Simulation summary

compound & symmetry & method & result \\
\hline
monoclinic Ir₂Rh₃Cr & P2₁/m, no. 11 & DFT-r2SCAN & D(E_F) with spin-orbit interaction 0.95 per eV per atom; cohesive energy per atom with spin-orbit coupling (SOC) 5.45 eV atom⁻¹ \\
hexagonal IrNi₃ & P6₃/mmc, no. 194 & DFT-r2SCAN & D(E_F) with spin-orbit interaction 1.33 per eV per atom; cohesive energy per atom with spin-orbit coupling (SOC) 4.98 eV atom⁻¹ \\
monoclinic Al₄Ir₂La₃ & C2/m, no. 12 & DFT-r2SCAN & D(E_F) with spin-orbit interaction 0.63 per eV per atom; cohesive energy per atom with spin-orbit coupling (SOC) 5.00 eV atom⁻¹ \\
orthorhombic SnNa₂Br₅ & Cmcm, no. 63 & r2SCAN+rVV10 & D(E_F) with spin-orbit interaction 0.24 per eV per atom \\